First-principles data

With r²SCAN, we obtain for tetragonal Au$_{3}$Ni [I4/mmm, no. 139] a cell volume per atom of 16 Å3/atom.

With GGA-PBEsol, we obtain for CrNi3 [Pmmm] (+1.5% biaxial strain in the (001) plane, other dimensions held) (remark: doubtful: the cells may be in different spin or electronic states, so their differences needn't come from the stated change) a DOS near E$_{F}$ (about ±0.2 eV) of 1.348 states/eV per atom.

Calculations on monoclinic C$_{12}$H$_{12}$Br$_{4}$N$_{2}$O$_{4}$ [C2/c, no. 15] with r2SCAN+rVV10 yield a mean Bader basin volume V$_{Bader}$ of C of 7.6 Å3, a mean Bader basin volume V$_{Bader}$ of H of 6.0 Å3, a mean Bader basin volume V$_{Bader}$ of O of 15.8 Å3, a mean Bader basin volume V$_{Bader}$ of N of 10.9 Å3 and a mean Bader basin volume V$_{Bader}$ of Br of 33.9 Å3.

Calculations on hexagonal MoW$_{3}$Te$_{6}$Se$_{2}$ [P$\bar{6}$m2, no. 187] with r2SCAN+rVV10 shifted to the HSE06 gap yield a computed excess of the optical onset over the energy gap of 0.77 eV, a direct absorption onset at α = 10 μm⁻¹ of 1.69 eV, an α$_{direct}$ at λ = 589 nm of 28 per μm and a photovoltaic efficiency limit of a 0.5 μm film from direct optical transitions of 10.6 %.

Calculations on tetragonal CuIr$_{3}$Mg$_{4}$ [I4/mmm, no. 139] with r²SCAN yield a DOS at E$_{F}$ with SOC of 0.49 per eV per atom and a binding energy per atom relative to free atoms (SOC included) of 4.01 eV per atom.

Calculations on monoclinic GaMg$_{3}$Ca [P2$_{1}$/m, no. 11] with r²SCAN yield an electric field gradient (EFG) V$_{zz}$ at calcium nuclei of 1.70 ×10²¹ V/m², an electric field gradient asymmetry η at the calcium nucleus of 0.26, a magnitude of the Ca quadrupole coupling constant of 1.68 MHz, a highest Ca NQR frequency of 0.357 MHz, an electric field gradient (EFG) V$_{zz}$ at gallium nuclei of -2.50 ×10²¹ V/m² and an electric field gradient asymmetry η at the gallium nucleus of 0.25.

With HSE06+BSE, we obtain for a freestanding sheet of trigonal ScTeI [P3m1, no. 156] (1 layer) a binding energy E$_{bind}$ of the lowest momentum-direct exciton of 0.901 eV and an energy of the lowest optically active exciton of 1.816 eV.

Calculations on rhombohedral GeP$_{2}$Se$_{6}$ [R3, no. 146] with r2SCAN+rVV10 and r2SCAN yield a ν of the strongest IR band of 424 1/cm, an infrared intensity I$_{IR}$ of the strongest IR-active phonon of 795 km/mol, a ΣI_IR of 2155 km/mol and a highest polar LO phonon frequency of 471 1/cm.